DFT results

We ran r²SCAN+rVV10 on Bi2S5 (space group P1) and found that its mass density is 5.15 g cm⁻³, its energy relative to competing phases is 24 meV atom⁻¹ and its E_coh per atom is 3.23 eV atom⁻¹.
We ran r2SCAN on orthorhombic Sc2Se3 (scandium sesquiselenide) (space group #70) and found that its mass density is 4.48 g cm⁻³, its energy relative to competing phases is -100 meV atom⁻¹ and its E_coh per atom is 5.10 eV atom⁻¹. Experimentally, it has a density of 4.55 g/cm³ (Sc2S3 type, orthorhombic, 298 K) and a cohesive energy of 4.91 eV per atom (heats of formation).
We ran r2SCAN on trigonal RbNaTl2V2O7 (space group #143) and found that its mass density is 5.45 g cm⁻³, its energy relative to competing phases is 9 meV atom⁻¹ and its E_coh per atom is 4.85 eV atom⁻¹.
We ran r2SCAN on tetragonal NaTbO2 (space group #141) and found that its mass density is 6.46 g cm⁻³ and its energy relative to competing phases is -118 meV atom⁻¹.
When La2RuSi2 (space group C2/m) is calculated with r2SCAN, the mass density is 6.30 g cm⁻³.
We ran r²SCAN+rVV10 on trigonal VF2 (vanadium difluoride) (space group #164) and found that its mass density is 4.09 g cm⁻³ and its E_coh per atom is 5.19 eV atom⁻¹. In experiments on VF2 (tetragonal, P42/mnm), the density is 3960 kg/m³.
When amorphous Al0.61P0.28Si0.11O1.835 is calculated with r²SCAN+rVV10 (remark: a learned potential made the glass), the ρ is 2.668 g cm⁻³, the E-modulus is 89.381 GPa, the cation coordination number (mean) is 4.241, the mean bond length ⟨d⟩ is 1.702 angstrom and the formation energy per atom is -2.934 eV atom⁻¹.
We ran r²SCAN+rVV10 on amorphous Hf0.9La0.1O1.95 (remark: a learned potential made the glass) and found that its ρ is 9.08 g cm⁻³.
We ran r2SCAN on triclinic Na4TiO4 (sodium orthotitanate) (space group #2) and found that its mass density is 2.70 g cm⁻³, its energy relative to competing phases is -63 meV atom⁻¹ and its E_coh per atom is 4.57 eV atom⁻¹.
We ran r2SCAN on NbCo2Ir (space group Fm-3m) and found that its mass density is 12.25 g cm⁻³, its mean NN distance is 2.608 angstrom, its a is 6.024 angstrom and its avg. NN distance at the Ir site (8 neighbors) is 2.608 angstrom.
When amorphous Ge0.21As0.22Se0.51S0.06 is calculated with r²SCAN+rVV10 (remark: a learned potential made the glass), the ρ is 4.240 g cm⁻³, the E-modulus is 17.712 GPa, the CN_avg is 2.647, the mean bond length ⟨d⟩ is 2.399 angstrom and the formation energy per atom is -0.126 eV atom⁻¹.
We ran r2SCAN on cubic Laves phase LuCo2 (space group Fd-3m) and found that its mass density is 11.09 g cm⁻³, its energy relative to competing phases is -22 meV atom⁻¹, its E_coh per atom is 4.79 eV atom⁻¹ and its density of states at the Fermi level is 1.10 per eV per atom.